DFT results

Within r²SCAN, Ag1 Ga12 Mg3 (#123) is found to have a density of 5.94 g/cm³.

Ag1 Cu5 Pt2 (#139) was studied in r²SCAN, where its density equals 12.81 g/cm³, its mean distance to the nearest neighbour equals 2.624 Å, its lattice constant a equals 5.448 Å, its lattice constant c equals 7.126 Å, its mean distance from Cu to its 12 nearest neighbours equals 2.657 Å and its mean distance from Ag to its 12 nearest neighbours equals 2.657 Å.

Within r²SCAN, B2 C1 O1 (#6) is found to have a density of 2.90 g/cm³ and a cohesive energy of 6.70 eV/atom.

Be8 Cr14 Ni8 O40 U1 (#10) was studied in r²SCAN, where its density equals 5.20 g/cm³, its energy above competing phases equals 61 meV/atom and its cohesive energy equals 5.58 eV/atom.